Simulation summary

triclinic La5Co3 (space group P-1, triclinic) by r²SCAN -> magnetic moment per atom 0.00 μB per atom
orthorhombic NaCo2CrF8 (space group Cmmm, orthorhombic) by r2SCAN+U -> average electron effective mass 2.90 m0
Fe2CoRh (space group P4/mmm) by r²SCAN -> average Fe Bader charge 0.46 e, average Co Bader charge -0.22 e, average Rh Bader charge -0.70 e
wurtzite-stannite Cu2MgSiS4, missing magnesium atom (v_Mg) by r2SCAN with HSE06 band edges (remark: further charges may be stable) -> E(0/−1) - E_VBM 0.15 eV, E_CBM - E(0/−1) 2.91 eV, E(−1/−2) - E_VBM 0.51 eV, E_CBM - E(−1/−2) 2.56 eV
Ba3CaGe2O8 (space group P-3m1), holes by r2SCAN+SOC (remark: The holes are so heavy that they may hop rather than move in bands, which the calculation assumes) -> maximum PF/τ at 300 K 12 ×10¹⁰ W/(m K² s), maximum PF/τ at 600 K 19 ×10¹⁰ W/(m K² s), maximum PF/τ at 900 K 25 ×10¹⁰ W/(m K² s)
hexagonal Ni2HfSb (space group P63/mmc, hexagonal) by r²SCAN -> rms vibrational amplitude of nickel along a single axis at T = 0 K 0.044 Å, rms vibrational amplitude of hafnium along a single axis at T = 0 K 0.031 Å, rms vibrational amplitude of antimony along a single axis at T = 0 K 0.034 Å
tetragonal VCoSi2 (space group P4/nmm, tetragonal) by GGA-PBEsol -> V/N 12.0 A^3/atom
K2NaH3 (space group P-3m1) by r²SCAN -> average atomic basin volume of potassium from Bader analysis 22.9 Å3, average atomic basin volume of sodium from Bader analysis 11.1 Å3, average atomic basin volume of hydrogen from Bader analysis 20.0 Å3
AgIn4AlSe8 (space group P-42m) by PBEsol+D3(BJ) -> average electron effective mass 0.11 m0
trigonal CaMgAu2Al2 (space group P-3m1, trigonal) by r²SCAN -> magnitude of CQ(Mg) 2.58 MHz, highest pure quadrupole resonance frequency of magnesium 0.774 MHz, EFG tensor eigenvalue Vzz for Al 3.03 ×10²¹ V/m², ηQ(Al) 0.00, magnitude of CQ(Al) 10.7 MHz, highest pure quadrupole resonance frequency of aluminum 3.22 MHz
La4SnSbSe2 (space group P2/m) by r2SCAN+rVV10 -> bulk modulus B 61 GPa
LiSn2Se3 (space group Immm), (103) surface by r2SCAN+rVV10 -> workfunction 4.68 eV